First-principles data

DFT-r2SCAN predicts that Co3CuAl4 (P2/m) has a computed band-gap energy of 0.0 eV.

DFT-r2SCAN gives Fe3VSe4 (P-4, #81) an electron mass m* in the basal (ab) plane of 2.2 mₑ and an effective mass of electrons along the crystallographic c axis of 5.9 mₑ.

DFT-r2SCAN gives Li8SiO6 (octalithium silicate) (P6_3cm, #185) a minimum silicon–oxygen bond distance d_min of 1.63 Å and a minimum lithium–oxygen bond distance d_min of 1.91 Å.

r2SCAN+U shifted to the HSE06 gap predicts that Rb(UO2)2(C2O4)2(OH)·2H2O (P2_1/m, #11) has a real part of the refractive index for E ∥ b at 589 nm of 1.63, a 589 nm refractive index along an indicatrix axis inclined at 41° to a of 1.65 and a principal index of refraction at λ = 589 nm with vibration direction 35° from c of 1.73.

r2SCAN with spin–orbit coupling predicts that holes in TlBS2 (R-3m, #166) has a Seebeck coefficient (1e+18 cm⁻³ doping, 600 K) of 768 uV/K, a Seebeck coefficient (1e+19 cm⁻³ doping, 600 K) of 569 uV/K, a Seebeck coefficient (1e+20 cm⁻³ doping, 600 K) of 371 uV/K and a Seebeck coefficient (1e+21 cm⁻³ doping, 600 K) of 172 uV/K.

r2SCAN shifted to the HSE06 gap gives Cs2Mg(H2P2O7)2·2H2O (P-1, #2) a direct absorption onset at α = 1 μm⁻¹ of 8.19 eV, a computed onset–gap separation (E_onset − E_gap) of 0.89 eV, a direct absorption onset at α = 10 μm⁻¹ of 9.17 eV, an α_dir(589 nm) of 0.00 per μm and a limiting efficiency of a 0.5-micrometre-thick solar cell based on the direct absorption spectrum of 0.0 %.

DFT-r2SCAN predicts that TiZnSn (Cmmm, #65) has a density of states at the Fermi level with spin-orbit coupling of 0.51 per eV per atom.

DFT-r2SCAN predicts that Hf6Pd7Al16 (Fm-3m, #225) (remark: without LO-TO splitting) has a top zone-centre optical mode of 388 1/cm.